[r²SCAN+rVV10] Tl₂TcI₂Br₄ (C2/m): magnetic moment per formula unit = 0.00 μB
[DFT-LDA] Fe₂PtAgNi₄ (P4/mmm) (remark: another spin order may be lower): magnetic moment = 8.54 μB per formula unit